r²SCAN gives Ga1 N1 Nb2 (space group P63/mmc) a density of 8.09 g/cm³, a cohesive energy of 5.94 eV/atom and a states at Fermi level of 0.213 per eV per atom.

r²SCAN predicts that Ca1 Mn2 N2 (space group P-3m1) has a density of 4.68 g/cm³, an energy above competing phases of 63 meV/atom and a cohesive energy of 4.36 eV/atom.

r²SCAN gives Hf3 In2 Pt3 Sb1 (space group Imm2) a density of 12.67 g/cm³, an energy above competing phases of 12 meV/atom, a cohesive energy of 5.80 eV/atom and a states at Fermi level of 0.66 per eV per atom.

GGA-PBEsol gives As2 Ge1 Sn1 (space group I-42d) a density of 5.945 g/cm³, a mean distance to the nearest neighbour of 2.559 Å, a lattice constant a of 6.924 Å, a lattice constant c of 7.951 Å and a mean distance from the Sn site to its 4 nearest neighbours of 2.834 Å.